r2SCAN gives Ca2Pt4AlGe3 (space group P-4m2) a width of hyperbolic range of 0.00 eV and a mean interband ε2 from 800 to 2500 nm of 41.